First-principles data

Formula; Space group; System; Method; Remark; Result
Ag3Ga7; C2/m; -; r²SCAN; -; "average Bader charge of Ag -0.20 e; average Bader charge of Ga 0.09 e"
Cu2ZrTe3; C2/m; (100) surface, ending in Cu over Te; r²SCAN+rVV10; -; mean in-plane tensile surface stress -0.4 N/m
K2HgBrCl3; R-3m; -; r²SCAN+rVV10; -; "energy above the ground-state hull 74 meV atom⁻¹; cohesive energy of the solid 2.69 eV/atom; mass density 3.38 g/cm^3; SOC-corrected formation energy -1.544 eV/atom"
PtNi2Te3Se3; R3; -; MACE-MPA-0 (machine-learned potential); doubtful: it includes the strain energy of another functional's geometry; heat of formation -0.29 eV/atom